CaPtO3 (No. 148), (0001) facet by r2SCAN => surface ionisation energy 5.64 eV
olivine-type NaHoGeO4, (101) facet, terminated by half a layer of Na, with 3 O beneath, from the bulk band edges by r2SCAN (remark: 4f levels left out) => surface ionisation energy 5.51 eV
LiGaSi2O6 clinopyroxene (No. 15), (110) facet, O-terminated, with GaO beneath, from the bulk band edges by HSE06 => surface ionisation energy 9.29 eV
CuAlTeS (No. 24), (110) facet, CuAlS2-terminated, with CuAlTe2 beneath, from the bulk band edges by r2SCAN => surface ionisation energy 5.23 eV